Calculated properties

1. Ce4S3Cl (Cmmm): r²SCAN volume of the conventional unit cell 390.7 Å³, number of formula units Z 2
2. PbSnO2S (P4/mmm): r²SCAN volume of the conventional unit cell (Z = 1) 84.37 Å³
3. Y3Nb3Ru10B4 (Amm2): r²SCAN volume of the conventional unit cell 566.4 Å³, number of atoms in the cell 40
4. C46H26Br6N8O12 (P-1): rVV10 volume of the conventional unit cell 1111 Å³, number of atoms in the cell 98, volume per atom 11.34 Å³
5. Ra<sub>2</sub>LuNbO<sub>6</sub> (radium lutetium niobium oxide) (No. 225): r²SCAN volume of the conventional unit cell (40 atoms) 608.0 Å³, volume per atom 15.20 Å³
6. V<sub>15</sub>Zr<sub>8</sub>SbO<sub>56</sub> (No. 146): r²SCAN volume of the conventional unit cell (hexagonal axes) 4231 Å³, number of formula units Z 3, volume per atom 17.63 Å³
7. chromium(III) nitride (No. 194): GGA-PBE volume of the conventional unit cell (Z = 4) 64.48 Å³
8. ZrCuSi<sub>2</sub> (zirconium copper silicide) (No. 129): HSE volume of the conventional unit cell (8 atoms) 123.3 Å³
9. NaCdSb (Pnma): r²SCAN volume of the conventional unit cell 321.6 Å³, number of formula units Z 4
10. ordered Sn<sub>0.25</sub>Si<sub>0.75</sub> (No. 51): r²SCAN volume of the conventional unit cell 185.1 Å³, number of atoms in the cell 8, volume per atom 23.13 Å³
11. Sr2SnZrS2O4 (I4/m): DFT-LDA volume of the conventional unit cell (20 atoms) 326.1 Å³
12. CoZnAg<sub>2</sub>TeO<sub>6</sub> (No. 5): GGA-PBEsol volume of the conventional unit cell (Z = 2) 303.8 Å³, volume per atom 13.81 Å³
13. Zr<sub>2</sub>PSeS (No. 10): r2SCAN+D3(BJ) volume of the conventional unit cell (10 atoms) 215.8 Å³, volume per atom 21.58 Å³
14. Pt-Hg compound PtHg (No. 123): r²SCAN volume of the conventional unit cell (2 atoms) 35.18 Å³
15. Sn<sub>2</sub>ZrS<sub>3</sub>Se<sub>3</sub> (No. 156): r2SCAN+D3(BJ)-ATM volume of the conventional unit cell 223.1 Å³, number of atoms in the cell 9
16. iron cyanamide (No. 166): GGA-PBE volume of the conventional unit cell (hexagonal axes, Z = 3) 122.9 Å³
17. TlHF<sub>2</sub> (No. 166): GGA-PBEsol volume of the conventional unit cell (hexagonal axes, Z = 3) 230.0 Å³
18. rock-salt BaSe (Fm-3m): rev-vdW-DF2 volume of the conventional unit cell (8 atoms) 291.3 Å³
19. elemental manganese (No. 229): r2SCAN+rVV10 volume of the conventional unit cell 29.48 Å³, number of atoms in the cell 2
20. Ca6HfSe6S2 (I4/mmm): HSE volume of the conventional unit cell (Z = 2) 797.4 Å³
21. ε-elemental iron: r²SCAN (remark: doubtful) volume of the conventional unit cell 19.74 Å³, number of atoms in the cell 2
22. Pd-In compound PdIn<sub>3</sub> (No. 62): r²SCAN volume of the conventional unit cell (16 atoms) 345.6 Å³
23. Tl3O4 (Fd-3m): GGA-PBEsol volume of the conventional unit cell (56 atoms) 898.2 Å³
24. ScLuO<sub>3</sub> (scandium lutetium oxide) (No. 167): MACE-MPA-0 (machine-learned potential) volume of the conventional unit cell (hexagonal axes) 405.1 Å³, number of formula units Z 6